C7H12AlBCl6N2 in P21; hybrid DFT (HSE06); calculated smallest valence-to-conduction band separation at the same k-point: 3.89 eV; calculated band gap including spin-orbit coupling: 3.89 eV
enargite-type Cu3PS4; hybrid DFT (HSE06); calculated energy band gap: 2.5 eV
Sr2MgIn3Sn4 in P-4m2; DFT (r2SCAN); Im ε_inter at ħω = 3 eV: 17; Im ε_inter at ħω = 5 eV: 3.9
BiPTe2IBr in Pm; r2SCAN+D3(BJ); mean Br–neighbor distance (3 nearest neighbors): 3.052 Å
åkermanite-type Sr2CoSi2O7, evaluated at temperature T = 600 K; r2SCAN+U; frequency at 50% cumulative lattice thermal conductivity for 100 nm grains: 54 cm⁻¹; frequency at 90% cumulative lattice thermal conductivity for 100 nm grains: 263 cm⁻¹
MoNiPt6 in P4/mmm; DFT (r2SCAN); Mo atomic magnetic moment μ(Mo): 0.35 Bohr magnetons
LaCrSi2 in Cmcm; r2SCAN + spin-orbit coupling; orbital magnetic moment of lanthanum with spins along the b axis: 0.000 Bohr magnetons
ZnScRhO4 in Imma, at 300 K; DFT (r2SCAN); intragranular κ_lat along the a axis (grain size 100 nm): 13 W/(m·K); intragranular κ_lat along the b axis (grain size 100 nm): 13 W/(m·K); lattice contribution to the thermal conductivity along c within one grain of size 100 nm: 8.4 W/(m·K)
InRhTeO6 in P-31c; DFT (r2SCAN); electron effective mass in the ab plane: 0.41 m0; electron effective mass along c: 0.34 m0
SrHOCl in C2/m; DFT (PBEsol); formation energy per atom: -2.2 eV/atom
Sr4LaTe5 in I4/mmm; r2SCAN+rVV10; 4d-projected local density of states at the Fermi level per eV per strontium atom: 0.15; 5d-projected local density of states at the Fermi level per eV per lanthanum atom: 1.08; 4f-projected local density of states at the Fermi level per eV per lanthanum atom: 0.19; 5s-projected local density of states at the Fermi level per eV per tellurium atom: 0.001; 5p-projected local density of states at the Fermi level per eV per tellurium atom: 0.027
K4Pa3NpN8 in R-3m; DFT (r2SCAN); spin splitting between the valence band edges: 0.80 eV; opposite-spin conduction band edge above the CBM: 0.37 eV